Computed values

r²SCAN run on orthorhombic Be3Co2(0 0 1) slab (space group Cmcm) finished: work function = 4.99 eV
r²SCAN run on orthorhombic AuMg2(0 0 1) slab (space group Pnma), top layer Mg, then Au finished: work function = 3.69 eV
r²SCAN run on Zr3RuO (space group Cmcm), (021) surface, ending in half a plane of Zr over O finished: work function = 3.61 eV
r²SCAN run on trigonal Ta8Sc7N16(0001) slab (space group P-3m1) finished: work function = 2.90 eV
vdW-DF2 run on Ag3CuAl2, (110) film, about 9 Å thick (on the ordered crystal's own axes), with Au for the outermost Ag finished: work function = 4.47 eV
r²SCAN run on rhombohedral Cu2YMg2Ge2(11-20) slab (space group R-3m), thickness t = 4.2 Å finished: work function = 3.90 eV
PBEsol run on cubic Nb2TiHf(3 1 0) slab (space group F-43m) finished: work function = 3.70 eV
r²SCAN run on orthorhombic Al2Ba3Ge2(0 1 1) slab (space group Immm), top layer a half-occupied layer of Ba, then Ba and Ge finished: work function = 2.09 eV
r²SCAN run on Ta4NbRe3 (space group Pmmm), (112) surface finished: work function = 4.69 eV
r²SCAN run on orthorhombic Y8Si11(0 1 1) slab (space group Imm2), top layer Si, then Si finished: work function = 4.14 eV
r²SCAN run on orthorhombic RhY4Se3(2 2 1) slab (space group Cmcm) finished: work function = 3.08 eV
vdW-DF-C09 run on orthorhombic Bi3PtBa(0 1 0) slab (space group Pmn21), thickness t = 6.5 Å finished: work function = 3.03 eV
r²SCAN run on W4B3 (space group Pc), (010) surface finished: work function = 4.50 eV
r²SCAN run on SrRh2Ge2 (space group I4/mmm), (001) surface, ending in half a plane of Sr over Ge finished: work function = 1.61 eV
r²SCAN run on tetragonal MgSc2Si2(1 0 0) slab (space group P4/mbm), top layer Mg, then Si finished: work function = 3.95 eV
r²SCAN run on Y5Pt2Sb (space group I4/mcm), (101) surface, ending in half a plane of Y over Y and Pt finished: work function = 2.83 eV